First-principles data

[GGA-PBEsol] rhombohedral ScGaAl₂S₆ [R3]: unit cell volume (hexagonal axes) = 545.1 Å³, number of formula units Z = 3
[r²SCAN] trigonal Ag₇Au₁₁In₂ [P-3m1]: unit cell volume (Z = 1) = 355.4 Å³